Simulation summary

| formula | symmetry | case | functional | lowest zone-centre optic mode frequency (negative when imaginary) [cm-1] |
|---|---|---|---|---|
| AuAsS2 | Pm | on the lattice of AuPS2 | BEEF-vdW | 68.89 |
| La3RuZn2 | P4/mmm | -0.8% biaxial strain in the (001) plane | r2SCAN | 41.87 |
| Pd7In | I4/mmm | - | MACE-MPA-0 (machine-learned potential) | 92.61 |
| Zr2Al | I4/mcm | - | PET-MAD-S 1.6 (machine-learned potential) | 85.33 |
| Cu3Sc3SiSe8 | P-4 | - | PBEsol | 26.95 |
| Ag3Ni | P4/mmm | - | PET-OMat-S (machine-learned potential) | 88.11 |
| stannite BeCu2SnS4 | - | - | r2SCAN | 84.00 |
| RhCo5 | P4/mmm | - | PBEsol | 108.4 |
| ordered Mg0.8Hg0.2O | I4/m | - | LDA | 113.3 |
| L12 Mn3Ge | - | -2.4% uniaxial strain along [001] | PBEsol | 187.3 |
| PdNiSn4 | P4/mmm | at 4 GPa | r2SCAN | 81.24 |
| Li5Pd | P-62m | - | PBEsol | 120.3 |
| Ti2Pd2GeSi | R3m | +1.2% biaxial strain in the (0001) plane | PBEsol | 62.30 |
| AuCd2AlSe4 | I-42m | - | HSE06 | 16.10 |
| Ba4Zn3HgAs4 | P1 | - | MACE-MPA-0 (machine-learned potential) | 39.33 |
| LiScSn2O6 | R3 | +2.4% uniaxial strain along [0001], other dimensions held | rigid-ion Morse (force field) | 157.7 |